Calculated properties

ZnFeSc2C(110) in P4/mmm, tetragonal, FeZnC-terminated, with 2 Sc beneath
functional: DFT (r2SCAN)
WF: 4.5 eV

HfO2–Al2O3–ZrO2 glass (72 mol% HfO2, 22 mol% Al2O3, 6.1 mol% ZrO2)
functional: r2SCAN+rVV10
remark: a learned potential made the glass; this method failed its lab check; its conductivities tend to be low
diffuson thermal conductivity (Allen-Feldman) at 300 K: 0.862 W/(m K)
heat diffusivity at 300 K: 0.339 mm²/s

TlKRb2Cl4 in P2/m, monoclinic
functional: r2SCAN+rVV10
Rb 4p orbital occupancy per atom: 6.0
centroid of the occupied Rb 4p PDOS (E_VBM = 0): -9.14 eV
K 3p orbital occupancy per atom: 6.0
centroid of the occupied K 3p PDOS (E_VBM = 0): -11.81 eV
Tl 6s orbital occupancy per atom: 1.9
centroid of the occupied Tl 6s PDOS (E_VBM = 0): -2.90 eV

Al4Se4BrClI2 in P1, triclinic
functional: LAK
remark: doubtful: it includes the strain energy of another functional's geometry
formation enthalpy: -1.1 eV per atom

GeAs4S8 in F-43m, cubic
functional: DFT (r2SCAN)
remark: elastically unstable
ρ: 3.53 g/cm^3

In2O3–SnO2–Ga2O3–ZnO glass (75.7 mol% In2O3, 10.8 mol% SnO2, 4.5 mol% Ga2O3, 9 mol% ZnO)
functional: r2SCAN+rVV10
remark: a learned potential made the glass; this method failed its lab check; its conductivities tend to be low
thermal conductivity at 600 K from Allen-Feldman theory: 0.900 W/(m K)

LaAl3B4O12 in R32, rhombohedral
functional: DFT (r2SCAN)
mean atoms-in-molecules (AIM) charge on La: 2.23 e
mean atoms-in-molecules (AIM) charge on Al: 2.61 e
mean atoms-in-molecules (AIM) charge on B: 2.43 e
mean atoms-in-molecules (AIM) charge on O: -1.65 e

CeBaP2 in R-3m, rhombohedral
functional: r2SCAN+rVV10
Ba-site Vzz: -8.26 ×10²¹ V/m²
ηQ(Ba): 0.00
magnitude of the Ba quadrupole coupling constant: 47.1 MHz
max. NQR freq. (Ba): 23.6 MHz
Ce-site Vzz: 6.63 ×10²¹ V/m²
ηQ(Ce): 0.00

CsSn2Br5 in I4/mcm, -3% uniaxial strain along [110]
functional: DFT (PBEsol)
remark: doubtful
directionally averaged hole effective mass (harmonic mean): 1.594 m_e

V3O in I-42m
functional: DFT (PBEsol)
D(E) averaged from about 0.4 eV below to about 0.4 eV above EF: 0.772 states/eV per atom
elastic tensor component C11: 232.6 GPa
elastic tensor component C12: 97.88 GPa
elastic tensor component C13: 147.2 GPa
elastic tensor component C33: 338.8 GPa
elastic tensor component C44: 90.41 GPa

bismuth selenide in P2_1/m, monoclinic, temperature: 300 K
functional: r2SCAN+rVV10
lattice contribution to the thermal conductivity: 0.90 W/(m K)
isotope-pure lattice thermal conductivity (LTC): 0.91 W/(m K)
lattice thermal conductivity at a crystallite size of 100 nm: 0.71 W/(m K)
thermal diffusivity of the lattice: 0.68 mm²/s
isochoric volumetric heat capacity: 1.32 MJ/(m³ K)
heat-capacity-weighted anharmonic phonon linewidth as a percentage of frequency: 5.7
measured: Bi2Se3 (R-3m): thermal conductivity = 0.024 W/(cm K) (298 K, lattice part)

AuGdBaS3 in Cmcm, orthorhombic
functional: DFT (r2SCAN)
mean atoms-in-molecules (AIM) charge on Ba: 1.50 e
mean atoms-in-molecules (AIM) charge on Gd: 1.92 e
mean atoms-in-molecules (AIM) charge on Au: -0.08 e
mean atoms-in-molecules (AIM) charge on S: -1.11 e

CdCsBr2F in P4/mmm, tetragonal
functional: r2SCAN+rVV10
theoretical minimum direct band gap: 2.62 eV

AuLaO2 in R-3m, rhombohedral
functional: N12
min. optical phonon freq. at Γ (imag. as negative): 83.45 1/cm

Sc5RbTe8 in C2/m, monoclinic, under uniaxial strain of -1% in the [100] direction
functional: DFT (PBEsol)
strain energy Es: 0.432 meV/atom
longitudinal stress in uniaxial tension (+) or compression (−): -0.431 GPa

SeF in P1
functional: r2SCAN+rVV10
elastic modulus c24: -0.8 GPa
elastic modulus c25: -0.9 GPa
elastic modulus c26: 0.7 GPa
elastic modulus c34: 2.0 GPa
elastic modulus c35: 2.6 GPa
elastic modulus c36: 0.1 GPa